At the r²SCAN+rVV10 with HSE06 band edges level, $\mathrm{Li_{Cd}}$ in Cd$_{2}$SeS [P3m1] (site 1a at 0 0 0) shows a (0/−) thermodynamic transition level above the valence band edge of 0.12 eV and a (0/−) thermodynamic transition level below the conduction band edge of 1.61 eV.

According to DFT-HSE06, $\mathrm{V_{Ba}}$ in Ba$_{3}$ZnON$_{2}$ [P4/mmm] (site 1a at 0 0 0) has a (0/−) thermodynamic transition level above the valence band edge of 0.00 eV, a (0/−) thermodynamic transition level below the conduction band edge of 1.29 eV, a (−/2−) thermodynamic transition level above the valence band edge of 0.01 eV and a (−/2−) thermodynamic transition level below the conduction band edge of 1.28 eV.

According to DFT-HSE06, La on Ba's site in BaHgSe2 [Pmc21] (site 2a at 0 0.1 0) (remark: further charges may be stable) has a (+/0) thermodynamic transition level above the valence band edge of 1.54 eV and a (+/0) thermodynamic transition level below the conduction band edge of 0.02 eV.

According to DFT-HSE06, $\mathrm{F_{S}}$ in Zn$_{3}$SeS$_{2}$ [Cc] (site 4a at 0.39 0.25 0.63) has a (+/−) thermodynamic transition level above the valence band edge of 2.39 eV and a (+/−) thermodynamic transition level below the conduction band edge of 0.60 eV.

According to DFT-HSE06, $\mathrm{In_{Zn}}$–$\mathrm{Cu_{Zn}}$ in ZnO (zinc oxide) has a (+/0) thermodynamic transition level above the valence band edge of 2.28 eV and a (+/0) thermodynamic transition level below the conduction band edge of 0.25 eV.

According to r²SCAN with HSE06 band edges, $\mathrm{V_{Y}}$ in half-Heusler YPdBi has a (0/−) thermodynamic transition level above the valence band edge of 0.01 eV, a (0/−) thermodynamic transition level below the conduction band edge of 0.30 eV, a (−/2−) thermodynamic transition level above the valence band edge of 0.04 eV, a (−/2−) thermodynamic transition level below the conduction band edge of 0.27 eV, a (2−/3−) thermodynamic transition level above the valence band edge of 0.08 eV and a (2−/3−) thermodynamic transition level below the conduction band edge of 0.22 eV.

At the PBE0 level, $\mathrm{Be_{B}}$–$\mathrm{B_{N}}$ in hexagonal BN (remark: B_N–Be_B(+1) may not be converged) shows a (+/0) thermodynamic transition level above the valence band edge of 2.21 eV.

According to r²SCAN with HSE06 band edges, $\mathrm{V_{O}}$ in TiO$_{2}$(B) [C2/m] (site 4i at 0.13 0 0.5) (remark: further charges may be stable) has a (2+/+) thermodynamic transition level above the valence band edge of 3.97 eV and a (2+/+) thermodynamic transition level below the conduction band edge of 0.41 eV.

At the DFT-HSE06 level, $\mathrm{H_{i}}$ in hexagonal BaAl$_{2}$O$_{4}$ [P6$_{3}$] shows a (+/−) thermodynamic transition level above the valence band edge of 3.83 eV and a (+/−) thermodynamic transition level below the conduction band edge of 1.97 eV.

At the DFT-HSE06 level, $\mathrm{Zn_{i}}$ in ZnSeO$_{3}$ [Pnma] (remark: further charges may be stable) shows a (2+/+) thermodynamic transition level above the valence band edge of 2.79 eV, a (2+/+) thermodynamic transition level below the conduction band edge of 2.38 eV, a (+/0) thermodynamic transition level above the valence band edge of 3.34 eV and a (+/0) thermodynamic transition level below the conduction band edge of 1.84 eV.

According to DFT-HSE06, $\mathrm{H_{i}}$ in α-Si$_{3}$N$_{4}$ has a (+/−) thermodynamic transition level above the valence band edge of 3.50 eV and a (+/−) thermodynamic transition level below the conduction band edge of 2.63 eV.

At the DFT-HSE06 level, $\mathrm{V_{Si}}$–$\mathrm{P_{Si}}$ in Si shows a (+/0) thermodynamic transition level above the valence band edge of 0.18 eV, a (+/0) thermodynamic transition level below the conduction band edge of 0.97 eV, a (0/−) thermodynamic transition level above the valence band edge of 0.78 eV and a (0/−) thermodynamic transition level below the conduction band edge of 0.36 eV.

At the r²SCAN+rVV10 with HSE06 band edges level, $\mathrm{As_{i}}$ in SrMg$_{2}$As$_{2}$ (strontium magnesium arsenide) [P$\bar{3}$m1] (remark: further charges may be stable) shows a (3+/2+) thermodynamic transition level above the valence band edge of 0.22 eV, a (3+/2+) thermodynamic transition level below the conduction band edge of 1.73 eV, a (2+/+) thermodynamic transition level above the valence band edge of 0.41 eV, a (2+/+) thermodynamic transition level below the conduction band edge of 1.54 eV, a (+/0) thermodynamic transition level above the valence band edge of 0.96 eV and a (+/0) thermodynamic transition level below the conduction band edge of 1.00 eV.

At the DFT-r2SCAN level, $\mathrm{Cl_{Se}}$–$\mathrm{Al_{Zn}}$ in ZnSe (zinc selenide) (remark: the host may rearrange around Al_Zn–Cl_Se(0)) shows a (2+/0) thermodynamic transition level above the valence band edge of 1.67 eV.

According to DD-RSH-CAM, $\mathrm{La_{Sr}}$ in Rb$_{2}$SrThS$_{4}$ (rubidium strontium thorium sulfide) [P2/m] (remark: further charges may be stable) has a (+/0) thermodynamic transition level above the valence band edge of 3.72 eV and a (+/0) thermodynamic transition level below the conduction band edge of 0.32 eV.

At the PBE0 level, $\mathrm{F_{i}}$–$\mathrm{Ti_{Hf}}$ in baddeleyite-type HfO$_{2}$ (remark: the host may rearrange around Ti_Hf–F_i(0); Ti_Hf–F_i can rearrange into a lower defect) shows a (0/−) thermodynamic transition level above the valence band edge of 1.71 eV.